When TaTi2Ru3 (P4/mmm) is calculated with DFT (r2SCAN), the density of states within about 0.2 eV of the Fermi level is 0.539 states/eV per atom.